MgCd3Zn3Te7 (R3m) was studied in PET-OMat-S (machine-learned potential), where its unit cell volume (hexagonal axes, 42 atoms) equals 1391 Å³.